Computed values

r2SCAN meta-GGA run on Ba7Pd2In2 (Cmmm) finished: perceptual lightness L* = 70, redness (a*) = 4, CIE 1976 b* coordinate = 3, C* value in CIELAB color space = 4
r2SCAN meta-GGA run on Ta2SrRaO7 (Immm) finished: calculated lowest direct energy gap with spin–orbit effects = 3.16 eV
HSE06 hybrid DFT run on HgMg2Te3 (Cc) finished: calculated electronic band gap = 2.07 eV
HSE06+BSE run on HfY2MgO6 (R3) finished: lowest direct exciton binding energy = 0.762 eV, first bright exciton energy E_X = 5.806 eV, refractive index at 589 nm including excitonic effects = 2.061